Simulation summary

CoWB [No. 62] / GGA-PBEsol / magnetic moment 0.00 μB/formula unit
TaOsGe [Pnma] / r²SCAN / M_tot 0.00 μB per formula unit
rock salt BiHo / GGA-PBE (remark: 4f moments left out) / net magnetic moment 0.00 μB per formula unit
Mn2CoNiGe2 [P21/m] / r²SCAN / magnetic moment 8.15 μB/formula unit
Sn2Pd2Nd [No. 129] / r²SCAN (remark: 4f moments left out) / total magnetic moment per formula unit 0.00 μB
CuPt2 [No. 12] / r²SCAN / net moment per formula unit 0.00 μB
Pd6LiTe [No. 139] / r²SCAN / magnetic moment 0.00 μB/formula unit
LiRbSe [No. 129] / r²SCAN / net magnetic moment 0.00 μB/formula unit
Tl2Eu3 [No. 127] / r²SCAN+rVV10 / total spin moment per formula unit 0.00 μB
CrSrP [No. 129] / r²SCAN / magnetic moment 0.00 μB per formula unit
PrH3O3 [P63/m] / GGA-PBE (remark: other calculations of this phase find no net moment) / magnetic moment 2.00 μB/formula unit
Zn5Cu9Pd2Sb2 [No. 99] / r²SCAN / magnetic moment per formula unit 0.00 μB
Ru2Fe4Co5Ni [I4/mmm] / GGA-PBEsol (remark: another spin order may be lower) / magnetic moment per formula unit 14.63 μB
NbVSe4 [No. 65] / revPBE (remark: another spin order may be lower) / total spin moment 1.74 μB/formula unit
TiCr5La3O14 [No. 150] / r²SCAN (remark: another spin order may be lower) / total magnetic moment 15.00 μB per formula unit
Zn4Mn3Mo [No. 123] / r²SCAN (remark: another spin order may be lower) / magnetic moment 10.52 μB/formula unit